Simulation summary

With r²SCAN, we obtain for BaNNb$_{3}$O$_{7}$ in Cm a Pugh's ratio B/G of 3.09, a v$_{l}$ of 5.86 km s⁻¹, a S-wave velocity V$_{S}$ of 2.79 km s⁻¹, an average speed of sound of 3.14 km s⁻¹, a θ$_{D}$ of 379 K and a theoretical minimum κ$_{L}$ of 1.0 W m-1 K-1. With r²SCAN, we obtain for ClO$_{2}$Rb in Cmcm a volume per atom of 20.0 Å³ per atom. Calculations on Mg$_{3}$Nb$_{2}$S$_{8}$ in C2/m with r²SCAN yield a ΔH$_{f}$ of -1.23 eV/atom. Calculations on Cd$_{4}$S$_{7}$ in R3 with G0W0 from r2SCAN (with r2SCAN's spin-orbit coupling added) yield a theoretical smallest direct gap from G0W0 with spin-orbit coupling of 2.56 eV and a theoretical G₀W₀+SOC gap difference E$_{g}$(direct) − E$_{g}$(fundamental) of 0.15 eV. Calculations on AlPtTa$_{6}$ in Pm$\bar{3}$ with r²SCAN yield a real part of the dielectric function at 633 nm of -3.5 and an Im(ε) at 633 nm of 33. With HSE, we obtain for HgMg2S2Se in R3m a theoretical band gap of 1.60 eV. Calculations on pyrochlore Gd$_{2}$O$_{7}$Ru$_{2}$ with r²SCAN yield a Ru quadrupolar coupling magnitude of 182 MHz and a highest nuclear quadrupole resonance frequency of ruthenium of 54.7 MHz. Calculations on SrMg22Zn6 in Fm-3m with r²SCAN yield a ħω_p of 4.69 eV, a square root of the mean-square Fermi velocity of 6.68 ×10⁵ m/s and a ρ$_{0λ}$ product of 16.8 ×10⁻¹⁶ Ω m². Calculations on AsGaInP in R3m (at 300 K) with r2SCAN+rVV10 yield a phonon frequency below which 50% of the heat is carried of 44 cm^-1 and a phonon frequency below which 90% of the heat is carried of 99 cm^-1. With r²SCAN, we obtain for HoMo$_{2}$O$_{9}$Sb in C2/c (remark: 4f levels left out) an energy above hull (E$_{hull}$) of 0.0 meV per atom, a mass density of 5.16 g/cm3 and a spin-orbit-corrected formation energy per atom of -2.392 eV/atom. With r²SCAN, we obtain for the 121Sb Mössbauer spectrum of Li2La3CmSb2O12 in P1 an average Mössbauer isomer shift (IS) referenced to InSb of 8.07 mm/s. With r2SCAN+rVV10, we obtain for I4/mcm BaTe$_{2}$(112) with a Pm$\bar{3}$n V$_{3}$Si(100) overlayer a shortest distance across the interface of 2.68 Å and a potential step due to the interface dipole of 0.375 eV. Calculations on CdZn2Te3 in Cc with HSE yield a theoretical band gap of 2.01 eV. Calculations on Lu2SbBi in R-3m with r²SCAN yield a ΔH$_{f}$ of -1.07 eV/atom. With HSE, we obtain for a random alloy of InAlN (In fraction 0.117) in P6$_{3}$mc a theoretical band-gap energy (incl. SOC) of 4.48 eV and a theoretical band-gap bowing of 5.29 eV. With r²SCAN, we obtain for CaIn$_{2}$Pd$_{5}$ in I4/mmm an imaginary dielectric function ε$_{2}$ (interband only) at 3 eV of 8.1 and an imaginary dielectric function ε$_{2}$ (interband only) at 5 eV of 6.4. With r²SCAN, we obtain for Li$_{3}$Se$_{6}$Sn$_{2}$U in C2/m an electron effective mass for density of states calculations of 6.3 m_e, a 300 K effective density of conduction-band states N$_{C}$ of 4e+20 cm^-3, a splitting between the lowest CB and the next like-spin CB of 0.01 eV, a hole effective mass m$_{p}$* of 0.78 m_e, a m*$_{DOS}$,h of 1.4 m_e and a valence-band effective DOS at 300 K of 4.3e+19 cm^-3. With r²SCAN, we obtain for C$_{2}$In$_{2}$V$_{3}$Zr in P3m1 a 300 K lattice-scattering resistivity in the basal plane of 58.53 μΩ·cm, a 300 K lattice-scattering resistivity along c of 195.6 μΩ·cm, a λ of 0.491 and an electron MFP at 300 K of 3.134 nm. Calculations on a-Ni$_{0.7}$Si$_{0.3}$ with r²SCAN (remark: a learned potential made the glass) yield a Kubo-Greenwood resistivity at 300 K of 120 μΩ·cm. Calculations on Ag$_{2}$Al$_{5}$Zn$_{4}$ in Pbam with r²SCAN yield an imaginary dielectric function ε$_{2}$ (interband only) at 3 eV of 9.5 and an imaginary dielectric function ε$_{2}$ (interband only) at 5 eV of 2.0. With r²SCAN, we obtain for AmCs$_{4}$F$_{10}$ in C2/m a volume per atom of 22.7 Å³ per atom. With r2SCAN+rVV10, we obtain for Pnma Sr$_{3}$GeO(010) with a Pm$\bar{3}$n Cr$_{3}$Si(100) overlayer (remark: this method failed a lab check: work of separation) a W$_{sep}$ of 1.72 J/m2. Calculations on SbY$_{5}$Zn$_{2}$ in I4/mcm with r²SCAN yield a shear elastic modulus of 35 GPa and a Young's modulus of 89 GPa. Calculations on CuNaTe in P4/nmm with HSE06 + spin-orbit coupling yield a S$_{undoped}$(900 K) with DOS scattering of -824 μV K⁻¹.